When the (10-10) face of trigonal BaIr2O6 (P-31m, No. 162) (terminated by a half-occupied layer of Ir over a half-occupied layer of O, a half-occupied layer of O, a half-occupied layer of Ir and BaO2) is calculated with DFT (r2SCAN), the surface energy is 1.07 J/m².
We ran r²SCAN+rVV10 on the (100) face of monoclinic AgMg2InSe4 (Cm, No. 8) (remark: may be polar) and found that its surface energy is 0.56 J/m².
We ran DFT (r2SCAN) on the (10-10) surface of Hf2NbMn8Al (P3m1) and found that its surface energy is 2.14 J/m².
When the (021) face of orthorhombic Y2PtS (Cmcm, No. 63) (terminated by YS over Pt) is calculated with DFT (r2SCAN), the surface energy is 1.37 J/m².
We ran PET-MAD-S 1.6 (machine-learned potential) on the (010) surface of TiRu6Al5 (Cmmm) (12.7 Å film) and found that its surface energy is 2.36 J/m².
We ran DFT (r2SCAN) on the (112) face of monoclinic Ca5Ge2N6 (C2/c, No. 15) and found that its surface energy is 1.12 J/m².
We ran r²SCAN+rVV10 on the (103) surface of MgCd2ZnS4 (I-4) and found that its surface energy is 0.81 J/m².
When the (122) face of triclinic C6H4CuN5 (P-1, No. 2) (terminated by CuN over N) is calculated with r²SCAN+rVV10, the surface energy is 0.18 J/m².